Calculated properties

| crystal | symmetry | case | functional | remark | result |
|---|---|---|---|---|---|
| C1 In1 Mn1 Y2 | P4/mmm | - | r2SCAN meta-GGA | - | EFG tensor eigenvalue Vzz for In -2.79 ×10²¹ V/m²; EFG asymmetry parameter η at the In site 0.00; In NQCC (absolute value) 52.2 MHz; highest-frequency In NQR line 8.69 MHz; EFG tensor eigenvalue Vzz for C -0.36 ×10²¹ V/m²; EFG asymmetry parameter η at the C site 0.00 |
| Ge1 Mn2 Sr1 | C2/m | - | r2SCAN meta-GGA | - | highest magnetic moment on any atom 3.87 Bohr magnetons; μ0M 0.00 T; absolute spin polarisation at the Fermi level 0.00 %; energy gain of the FM state over the most stable alternative spin configuration -229 meV per magnetic atom |
| Fe1 Pt1 Ta4 | P4/mcc | - | r2SCAN meta-GGA | - | shear modulus G 78.0 GPa; Young's modulus 210 GPa; ν 0.35; calculated density 16.2 g/cm3; inverse volume compressibility 228 GPa; AU 0.46 |
| Zn0.55In0.24Ga0.21O1.23 glass | - | - | r2SCAN+rVV10 | a learned potential made the glass; this method failed its lab check; its conductivities tend to be low | κ at 300 K in the Allen-Feldman model 0.746 W/mK; thermal diffusivity at 300 K 0.288 mm²/s |
| O4 Pa1 Sr2 | Pbam | - | r2SCAN meta-GGA | - | EFG tensor eigenvalue Vzz for Sr -4.73 ×10²¹ V/m²; EFG asymmetry parameter η at the Sr site 0.83; Sr NQCC (absolute value) 34.9 MHz; highest-frequency Sr NQR line 5.47 MHz |
| Al2SnSe4 | I4/m | - | HSE06 hybrid DFT | - | calculated minimum vertical gap between the valence and conduction bands 1.51 eV; calculated fundamental gap including spin–orbit effects 1.19 eV; calculated direct band gap with SOC 1.47 eV |
| Mn1 O12 Sn3 Sr4 | Im-3m | - | r2SCAN+SOC | - | MAE/V 0.0004 MJ/m³; magnetocrystalline anisotropy (MCA) 0.0007 meV per magnetic atom |
| SrPdPtSn2 | I-4m2 | - | r2SCAN meta-GGA | - | bare intraband plasma frequency ħω_p 5.32 eV; lowest unscreened intraband plasma energy over electric-field directions 5.14 eV; first (lowest) plasmon energy 11.73 eV; −ε′/ε″ (633 nm) 0.54; solar absorptance of an opaque sample 39 %; luminous transmittance T_lum for a 10 nm thin film 48 % |
| Bi1 O6 Pt1 Sr1 | P312 | - | r2SCAN meta-GGA | - | ε″ (interband, 0.5 eV) 5.5; ε″ (interband, 0.75 eV) 1.0; ε″ (interband, 1 eV) 1.7; ε″ (interband, 1.25 eV) 2.2; ε″ (interband, 1.5 eV) 0.77; ε″ (interband, 2 eV) 0.49 |
| CoNi3Si8 | Pm-3m | at 300 K | r2SCAN meta-GGA | metallic, and in good metals electrons carry most of the heat; the lattice part leaves out scattering by electrons, so may be too high | Wiedemann–Franz estimate of κe at T = 300 K 93 W/mK; phononic part of the thermal conductivity 36 W/mK; kL (no isotope scattering) 38 W/mK; lattice thermal conductivity of a polycrystal with 100 nm grains 23 W/mK; lattice heat diffusivity 13 mm²/s; volumetric heat capacity at constant volume 2.72 MJ/(m³ K); specific-heat-weighted anharmonic phonon linewidth in percent of frequency 0.42 |
| monoclinic RbTaO3 | C2/m | Mo_Ta center, Wyckoff 4i, x = 0.26, y = 0, z = 0.7, growth conditions giving the defect its lowest formation energy | r2SCAN with HSE06 band edges | - | ΔEf(q = +1) with the Fermi energy at the VBM -2.59 eV; ΔEf(q = -1) with the Fermi energy at the VBM 4.83 eV |
| C14H14Cl2N4Zn | P2_1 | v_Cl center, lattice site 2a (0.08 0.18 0.37), host decomposition products as atomic reservoirs | r2SCAN+rVV10 with HSE06 band edges | - | energy of defect formation with the Fermi level at the gap centre 0.97 eV |